First-principles data

compound, space group, functional, log moment slope with log volume, hydrostatic bulk modulus [GPa]
GdTaO4, I41/a, DFT-r2SCAN, 0.02, 134
monoclinic Ca2Co2Sn2C, "C2/m, no. 12", DFT-r2SCAN, 2.05, 70.9
orthorhombic Mn6Co5Ga, "Cmmm, no. 65", DFT-r2SCAN, 0.54, 149
hexagonal Nb3VTe8, "P-6m2, no. 187", r2SCAN+rVV10, 1.48, 29.8
tetragonal Mn3NiIr12, "P4/mmm, no. 123", DFT-r2SCAN, 1.43, 291
LaCe5N6, C2/m, DFT-r2SCAN, 3.50, 120
orthorhombic Fe2Al, "Cmcm, no. 63", DFT-r2SCAN, 0.69, 146
ZrTiV4, I-4m2, DFT-r2SCAN, 7.78, 112
Heusler Co2TiAl, Fm-3m, DFT-r2SCAN, 1.97, 172
tetragonal Ti2FeRh9, "P4/mmm, no. 123", DFT-r2SCAN, 0.73, 249
hexagonal Y6PtIn2, "P-62m, no. 189", DFT-r2SCAN, -0.12, 59.6
cubic Mn2NbGa, "Fm-3m, no. 225", DFT-r2SCAN, 1.03, 114
tetragonal Ti9ZnIn2, "P4/mmm, no. 123", DFT-r2SCAN, 0.72, 102
trigonal BiFeSbO6, "P312, no. 149", r2SCAN+U, -0.30, 136
monoclinic LiCo2P3O10, "P21/m, no. 11", r2SCAN+U, 0.00, 112
cubic Fe3Ni20B6, "Fm-3m, no. 225", DFT-r2SCAN, 0.70, 242